Computed values

1. Cd$_{2}$Zn$_{2}$SeTe$_{3}$ in P3m1: PBEsol unit cell volume 236.0 Å³, number of atoms in the cell 8
2. double perovskite Ba$_{2}$NiWO$_{6}$: B3LYP unit-cell volume (Z = 4) 543.6 Å³
3. W$_{2}$MoV$_{3}$Si$_{3}$ in I4mm: PET-MAD-S 1.6 (machine-learned potential) unit cell volume (Z = 2) 249.5 Å³, volume per atom 13.86 Å³
4. NaN5 in C2/c: r²SCAN+rVV10 unit cell volume (24 atoms) 352.1 Å³, volume per atom 14.67 Å³
5. Sc$_{2}$TeS$_{2}$ in R$\bar{3}$m: r²SCAN volume of the conventional unit cell (hexagonal axes, 15 atoms) 381.3 Å³
6. SiSn in Imm2: PBE unit-cell volume 237.3 Å³, number of formula units Z 4, volume per atom 29.67 Å³
7. TeS$_{2}$ in R$\bar{3}$m: rev-vdW-DF2 cell volume (hexagonal axes, 9 atoms) 224.3 Å³
8. Gd$_{3}$LuTi$_{4}$O$_{14}$ in R$\bar{3}$m: r²SCAN unit-cell volume (hexagonal axes) 780.8 Å³, number of formula units Z 3
9. Ti$_{2}$Pt$_{3}$S$_{5}$Se$_{5}$ in Cm: r²SCAN+D3(BJ) unit-cell volume (30 atoms) 622.2 Å³
10. Hf$_{2}$CO in P4/mmm: r²SCAN+rVV10 unit-cell volume (Z = 1) 47.38 Å³
11. Cu2SnGeTe4 in I-42m: HSE06 volume of the unit cell 498.6 Å³, number of formula units Z 2
12. Pd: r²SCAN unit cell volume 59.86 Å³, number of atoms in the cell 4, volume per atom 14.96 Å³
13. rock-salt ScN in Fm-3m: WC unit cell volume 89.15 Å³, number of formula units Z 4
14. ScPt2Ga in Cmcm: HSE03 cell volume 265.4 Å³, number of atoms in the cell 16
15. MgNi$_{2}$O$_{3}$ in C2/c: MACE-MPA-0 (machine-learned potential) (remark: not the ground state) unit cell volume 231.3 Å³, number of atoms in the cell 24
16. Ir$_{2}$SnP$_{2}$Te in Pc: HSE06 cell volume V (12 atoms) 222.0 Å³, volume per atom 18.50 Å³
17. Rb2Sb4S7 in P21/c: r²SCAN+rVV10 unit-cell volume (26 atoms) 731.9 Å³
18. Bi$_{2}$RuFeO$_{6}$ in R3: MACE-MPA-0 (machine-learned potential) cell volume V (hexagonal axes, 30 atoms) 389.9 Å³, volume per atom 13.00 Å³
19. AlIn$_{2}$Ga$_{3}$N$_{6}$ in Cm: GFN1-xTB (tight binding) unit-cell volume 339.2 Å³, number of atoms in the cell 24, volume per atom 14.13 Å³
20. ZnAu$_{2}$PbSn$_{2}$ in R3m: r²SCAN cell volume V (hexagonal axes) 436.9 Å³, number of atoms in the cell 18
21. HfZrCu in P4/mmm: HSE12+SOC cell volume V 115.7 Å³, number of formula units Z 2
22. CsK$_{3}$Ta$_{3}$BiO$_{12}$ in R$\bar{3}$m: PBEsol volume of the conventional unit cell (hexagonal axes) 802.2 Å³, number of atoms in the cell 60
23. Mg$_{4}$Pt$_{2}$GaGe in P$\bar{6}$m2: r²SCAN volume of the conventional unit cell (Z = 1) 141.2 Å³
24. MnHfO$_{3}$ in P6$_{3}$cm: r²SCAN+U conventional cell volume (30 atoms) 362.1 Å³, volume per atom 12.07 Å³